Mn4Al5Pb in P4/nmm was studied in r2SCAN meta-GGA, where its unit-cell volume (20 atoms) equals 327.6 Å³.
aluminium telluride in Imm2 was studied in HSE06 hybrid DFT, where its unit-cell volume equals 325.3 Å³ and its number of atoms in the cell equals 10.
KAuTe in P63/mmc was studied in r2SCAN meta-GGA, where its unit-cell volume equals 188.2 Å³, its number of formula units Z equals 2 and its volume per atom equals 31.37 Å³.
Within r2SCAN meta-GGA, MgTiPt6 in Fm-3m is found to have a unit-cell volume (Z = 4) of 481.9 Å³ and a volume per atom of 15.06 Å³.
Within DFT (PBEsol), CoNiSi4 in R-3m is found to have a unit-cell volume (hexagonal axes) of 227.5 Å³ and a number of atoms in the cell of 18.
orthorhombic barium silicide was studied in r2SCAN meta-GGA, where its unit-cell volume (Z = 8) equals 708.6 Å³ and its volume per atom equals 29.53 Å³.
GeI3Cl in R3m was studied in r²SCAN+rVV10, where its unit-cell volume (hexagonal axes, Z = 3) equals 629.4 Å³.
ZnWF6 in R-3 was studied in r2SCAN meta-GGA, where its unit-cell volume (hexagonal axes) equals 309.2 Å³ and its number of atoms in the cell equals 24.
Hg2Mg3S4Se in R3m was studied in SevenNet-0 (machine-learned potential), where its unit-cell volume (hexagonal axes) equals 762.3 Å³ and its number of formula units Z equals 3.
BaLa2Cu2O6 in I4/mmm was studied in PBE+D3, where its unit-cell volume equals 310.8 Å³ and its number of formula units Z equals 2.
Within GFN1-xTB (tight binding), copper in Cmcm is found to have a unit-cell volume of 58.52 Å³ and a number of atoms in the cell of 4.
HfZr5B3N2 in Cm was studied in r2SCAN meta-GGA, where its unit-cell volume (Z = 2) equals 323.5 Å³ and its volume per atom equals 14.71 Å³.
Within r2SCAN meta-GGA, Na3ZnO(PO4) in P21 is found to have a unit-cell volume (40 atoms) of 528.4 Å³.
Zr2As in P4/nmm was studied in DFT (PBEsol), where its unit-cell volume equals 115.3 Å³ and its number of atoms in the cell equals 6.
ZrHf2C2N in C2 was studied in MACE-MPA-0 (machine-learned potential), where its unit-cell volume (Z = 2) equals 148.2 Å³.
Within r2SCAN meta-GGA, CsMgNpS3 in Cmcm is found to have a unit-cell volume (Z = 4) of 724.1 Å³.